At the GGA-PBEsol level, PbZnF6 (P-3) shows a unit cell volume (Z = 3) of 294.9 Å³.
At the r²SCAN level, TiNbSi4 (Amm2) shows a cell volume of 174.2 Å³ and a number of atoms in the cell of 12.
At the GGA-PBEsol level, ordered CuGaSe0.5S0.5Te (C2) shows a unit cell volume (16 atoms) of 370.3 Å³ and a volume per atom of 23.14 Å³.
At the r2SCAN+U level, BiMn2O2(AsO4) (Pnma) shows a volume of the unit cell (40 atoms) of 559.2 Å³.
At the HSE level, SnGe3Si4 (I-42m) shows a unit cell volume of 363.4 Å³, a number of formula units Z of 2 and a volume per atom of 22.71 Å³.
At the GGA-PBE level, cubic perovskite calcium hafnium oxide (Pm-3m) shows a unit-cell volume of 68.98 Å³ and a number of atoms in the cell of 5.
According to GGA-PBEsol, stibnite Sb2S3 (Pnma) has a cell volume V (Z = 4) of 472.4 Å³.
At the r²SCAN level, Al3Pd4La (C2/m) shows a unit cell volume of 283.0 Å³ and a number of atoms in the cell of 16.
At the r²SCAN level, caesium platinide (Cs2Pt) (P63/mmc) shows a cell volume V (Z = 2) of 228.2 Å³.
According to r2SCAN+rVV10, ThCBr (C2/m) has a unit cell volume (Z = 4) of 281.0 Å³ and a volume per atom of 23.42 Å³.
At the GGA-PBEsol level, La2Sb (I4/mmm) shows a unit cell volume of 375.8 Å³ and a number of formula units Z of 4.
At the r²SCAN level, IrNi6Ca3B2 (R-3m) shows a unit cell volume (hexagonal axes, Z = 3) of 485.6 Å³.
At the r2SCAN+rVV10 level, cristobalite-type boron arsenate (I-4) shows a unit cell volume of 133.8 Å³, a number of atoms in the cell of 12 and a volume per atom of 11.15 Å³.
At the PET-MAD-S 1.6 (machine-learned potential) level, MoGeSi (I4mm) shows a conventional cell volume (6 atoms) of 84.70 Å³.
According to GGA-PBE, ordered Sn0.75Si0.75Ge0.5C (P3m1) has a cell volume V of 201.0 Å³ and a number of atoms in the cell of 12.
According to PET-OMat-S+D3(BJ) (machine-learned potential), half-Heusler titanium cobalt antimonide (F-43m) has a conventional cell volume of 197.0 Å³ and a number of formula units Z of 4.
At the EAM (force field) level, CuAg2 (P63/mmc) shows a unit cell volume (Z = 2) of 94.11 Å³.
At the PBE0 level, stannic fluoride (SnF4) (I4/mmm) shows a volume of the conventional unit cell of 140.1 Å³ and a number of formula units Z of 2.
According to PET-OMat-S (machine-learned potential), Ba2SrRuO6 (Fm-3m) has a cell volume (40 atoms) of 642.7 Å³.
At the MACE-MPA-0 (machine-learned potential) level, ordered Sr0.375Ca0.625 (I4/mmm) shows a cell volume V (16 atoms) of 749.7 Å³.
According to r2SCAN+SOC, CaCd2Ga2N4 (Cm) has a unit cell volume (18 atoms) of 248.5 Å³ and a volume per atom of 13.81 Å³.
At the GGA-PBE level, In2B2AsP3 (Fmm2) shows a cell volume V of 599.0 Å³ and a number of atoms in the cell of 32.
At the HSEsol level, HgCu4S3 (Amm2) shows a unit-cell volume of 542.7 Å³ and a number of atoms in the cell of 32.
According to GGA-PBE, MoTiSi4 (F222) has a unit cell volume of 332.6 Å³ and a number of formula units Z of 4.
According to GGA-PBEsol, CsMgAgO2 (Cmme) has a unit cell volume (20 atoms) of 376.6 Å³ and a volume per atom of 18.83 Å³.
According to MACE-MPA-0+D3(BJ) (machine-learned potential), Na3TeO3F3 (R3) has a volume of the conventional unit cell (hexagonal axes) of 412.3 Å³ and a number of formula units Z of 3.
At the MACE-MPA-0 (machine-learned potential) level, BaBi2 (Fd-3m) shows a unit cell volume (24 atoms) of 897.0 Å³.
According to PET-OMat-S (machine-learned potential), antiperovskite La3InN (Pm-3m) has a conventional cell volume (Z = 1) of 135.9 Å³.
According to PBEsol+D3, ordered In0.5Ga0.5Sb (Ima2) has a volume of the unit cell of 1008 Å³ and a number of atoms in the cell of 32.
According to PET-MAD-S 1.6 (machine-learned potential), cesium tetrabromogallate (CsGaBr4) (Pnma) has a unit cell volume of 928.5 Å³ and a number of atoms in the cell of 24.
At the GGA-PBEsol level, Zn2RbCsI6 (Cm) (remark: doubtful: it relaxed to a cell whose proportions differ from the given one's by over 8%) shows a unit cell volume of 841.3 Å³ and a number of formula units Z of 2.
At the OFR2 level, Pd3Mg2Sb (P-3m1) shows a unit cell volume (Z = 1) of 97.81 Å³.